| crystal | symmetry | theory | result |
|---|---|---|---|
| Sb3GaP4 | P3m1 | r²SCAN | cell volume V 248.6 Å³; number of formula units Z 1 |
| K4LiNb5O15 | Pm | r2SCANh | volume of the conventional unit cell (50 atoms) 642.0 Å³ |
| B2 ruthenium monoaluminide | - | GGA-PBE | unit cell volume (2 atoms) 27.10 Å³; volume per atom 13.55 Å³ |
| In5GaN4Sb2 | Pmm2 | GGA-PBEsol | unit cell volume (12 atoms) 235.7 Å³ |
| TiBi2AlO6 | R3 | PW91 | conventional cell volume (hexagonal axes, 30 atoms) 361.1 Å³ |
| samarium monoaluminate (SmAlO3) | Pnma | HSE06+D3 | conventional cell volume (Z = 4) 202.6 Å³; volume per atom 10.13 Å³ |
| MgTi2FeIr2Al2 | P-4m2 | r²SCAN | conventional cell volume 115.0 Å³; number of formula units Z 1; volume per atom 14.38 Å³ |
| Cs8As2Te | Immm | r2SCAN+rVV10 | cell volume 991.3 Å³; number of formula units Z 2 |
| RbCaH2F | P4/mmm | DFT-LDA | conventional cell volume 82.43 Å³; number of atoms in the cell 5 |
| CuHg2GaSe4 | Fmm2 | PET-OMat-S (machine-learned potential) | unit cell volume (Z = 4) 846.2 Å³; volume per atom 26.44 Å³ |
| orthorhombic calcium dichloride | Pnnm | r²SCAN | volume of the unit cell (6 atoms) 168.6 Å³ |
| Ru2CuZn | P4mm | DFT-LDA | conventional cell volume (Z = 1) 50.05 Å³ |